{"compound": "NbNi2Zn", "space_group": "Fm-3m", "method": "r2SCAN", "colour CIELAB (L*)": 78, "colour CIELAB (a*)": 1, "colour CIELAB (b*)": 3, "colour CIELAB (C*)": 3}
{"compound": "Au1 Ni1 Zn1", "space_group": "P21/m", "method": "r2SCAN", "elastic constant (C44) [GPa]": 67.0, "elastic constant (C55) [GPa]": 6.3, "elastic constant (C66) [GPa]": 69.5, "elastic constant (C15) [GPa]": -2.5, "elastic constant (C25) [GPa]": 1.0, "elastic constant (C35) [GPa]": -2.3}
{"compound": "Hf1 S6 Zr2", "space_group": "C2/m", "system": "at 300 K", "method": "r2SCAN+rVV10", "median free path (heat carriers) [nm]": 94, "median speed (heat carriers) [km/s]": 3.2, "median lifetime (heat carriers) [ps]": 37}
{"compound": "F2 I4 Rb2 Ti1", "space_group": "C2/m", "method": "HSE06", "calculated least direct gap [eV]": 1.87, "calculated band gap with spin-orbit coupling [eV]": 1.73, "calculated least direct gap with spin-orbit coupling [eV]": 1.83}
{"compound": "La2 O5 Se2 Ta2 (101) surface", "space_group": "I4/mmm", "system": "8.0 Å film", "method": "PBEsol", "surface energy [J/m2]": 0.7}
{"compound": "As1 Gd1 O1", "space_group": "Imm2", "method": "r2SCAN", "bulk modulus [GPa]": 92}
{"compound": "Ba8 Ga2 In1", "space_group": "Imm2", "method": "r2SCAN", "electrons per atom (filled shells, Ga 4s)": 1.7, "band centre from the Fermi level (filled shells, Ga 4s) [eV]": -5.28, "electrons per atom (filled shells, Ga 4p)": 3.4, "band centre from the Fermi level (filled shells, Ga 4p) [eV]": -0.72}
{"compound": "Co2 Fe8 In1 Sn1", "space_group": "I4/mmm", "method": "PBEsol", "magnetic moment [μB/atom]": 1.7}
{"compound": "Ac1 Cl6 Cs2 Na1", "space_group": "P21/c", "method": "r2SCAN+rVV10", "nearest neighbours (Na–Cl) [Å]": 2.75, "nearest neighbours (Ac–Cl) [Å]": 2.86, "nearest neighbours (Cs–Cl) [Å]": 3.50}
{"compound": "Hf1 Mg1 O12 S3", "space_group": "R3c", "method": "r2SCAN + SOC", "valence spin splitting [meV]": 0.00, "conduction spin splitting [meV]": 0.00}
{"compound": "Al1 Cu1 S4 Zn2", "space_group": "I-42m", "system": "aluminum-on-zinc antisite (AlZn), in the growth that favours it most", "method": "r2SCAN with HSE06 band edges", "formation energy with Fermi level in mid gap [eV]": 0.42}
{"compound": "Tl2SiS4", "space_group": "P-1", "method": "r2SCAN", "electronic permittivity by r2SCAN": 5.95}
{"compound": "amorphous Si0.88P0.12Ox", "method": "r2SCAN+rVV10", "remark": "a learned potential made the glass; this method failed its lab check; its conductivities tend to be low", "Allen-Feldman thermal conductivity (600 K) [W/(m K)]": 1.14}
{"compound": "scandium thiophosphate (ScPS4)", "space_group": "P-1", "method": "r2SCAN and r2SCAN+rVV10", "static dielectric constant": 9}
{"compound": "Pb(111) deposited on scheelite-structured CaWO4(001)", "method": "r2SCAN+rVV10", "remark": "this method failed a lab check: a work of adhesion's change between two substrates", "work of separation [J/m²]": 0.30, "work of adhesion (at most twice the metal's surface energy) [J/m²]": 0.30, "contact angle [degrees]": 111}
{"compound": "As4 Ga2 Mg1 Si1", "space_group": "I-42m", "method": "r2SCAN", "strongest infrared line [cm-1]": 245, "strongest infrared line's intensity [km/mol]": 471, "total infrared intensity [km/mol]": 1951, "highest polar longitudinal frequency [cm-1]": 397}